Simulation summary

Within r2SCAN+U+rVV10, Cu(HCO3)(NO3) (No. 31) is found to have a unit-cell volume (40 atoms) of 452.4 Å³.
Within HSE, BaPtIn5 (P4/mmm) is found to have a cell volume (7 atoms) of 184.1 Å³.
K2Cd(SeO4)2·2H2O (No. 2) was studied in r²SCAN, where its unit cell volume equals 498.6 Å³ and its number of atoms in the cell equals 38.
Ba2SiSe4 (P21/m) was studied in r2SCAN+D3(BJ)-ATM, where its conventional cell volume (14 atoms) equals 422.4 Å³ and its volume per atom equals 30.17 Å³.
Within Stillinger-Weber (force field), Zn2Hg3S4Te (No. 160) is found to have a unit cell volume (hexagonal axes) of 737.2 Å³, a number of atoms in the cell of 30 and a volume per atom of 24.57 Å³.
Within r²SCAN, CaSn2N2 (P-3m1) is found to have a conventional cell volume of 91.85 Å³ and a number of formula units Z of 1.
YPdAuGe2 (I-4m2) was studied in r²SCAN, where its cell volume equals 189.0 Å³ and its number of atoms in the cell equals 10.
Within GGA-PBEsol, intermetallic Ti2Ni2Ga (No. 127) is found to have a unit cell volume (10 atoms) of 134.5 Å³.
Cs2SrSnGeS4 (Cm) was studied in r²SCAN, where its cell volume V equals 558.8 Å³ and its number of formula units Z equals 2.
Within GGA-PBEsol, Ni2SO (No. 123) (remark: doubtful) is found to have a cell volume (4 atoms) of 42.93 Å³.
HgCdSTe (No. 160) was studied in PET-OMat-S (machine-learned potential), where its cell volume (hexagonal axes) equals 378.8 Å³, its number of formula units Z equals 3 and its volume per atom equals 31.57 Å³.
Within OFR2, intermetallic Hf6CrSn2 (No. 189) is found to have a conventional cell volume of 184.0 Å³ and a number of atoms in the cell of 9.
Na3LaPa2Te6 (sodium lanthanum protactinium telluride) (No. 12) was studied in r2SCAN+rVV10, where its cell volume equals 779.5 Å³, its number of atoms in the cell equals 24 and its volume per atom equals 32.48 Å³.
Ca4PtAu2Pb (P4/mmm) was studied in r²SCAN, where its unit-cell volume equals 194.2 Å³ and its number of formula units Z equals 1.
Within r2SCANh, NiPd3O8 (nickel palladium oxide) (No. 166) is found to have a cell volume V (hexagonal axes) of 434.5 Å³ and a number of formula units Z of 3.
Within DFT-LDA, Zn4SSe2Te (No. 38) is found to have a unit cell volume of 355.6 Å³ and a number of atoms in the cell of 16.
PbGe2Si5 (Pmm2) was studied in optB88-vdW, where its cell volume equals 192.9 Å³, its number of formula units Z equals 1 and its volume per atom equals 24.11 Å³.
SnGeSi2O8 (Pm) was studied in MACE-MPA-0 (machine-learned potential), where its cell volume V equals 114.6 Å³ and its number of formula units Z equals 1.
Within AM05, PbSiAs2 (I-42d) is found to have a volume of the unit cell of 389.4 Å³ and a number of formula units Z of 4.
Within r²SCAN, BaPd2PbAs (barium palladium lead arsenide) (No. 139) is found to have a unit cell volume of 467.2 Å³, a number of formula units Z of 4 and a volume per atom of 23.36 Å³.
SrCl2 (Pnnm) was studied in r²SCAN, where its unit cell volume (Z = 2) equals 197.5 Å³.
Within r²SCAN, Y2NiGe (yttrium nickel germanide) (No. 11) is found to have a volume of the unit cell (Z = 2) of 173.8 Å³.
Pb3TaTi2O9 (lead tantalum titanium oxide) (No. 164) was studied in MACE-MPA-0 (machine-learned potential), where its unit cell volume equals 195.3 Å³, its number of atoms in the cell equals 15 and its volume per atom equals 13.02 Å³.
intermetallic LiMgPtCd (No. 216) was studied in r2SCAN+rVV10, where its cell volume (Z = 4) equals 255.2 Å³.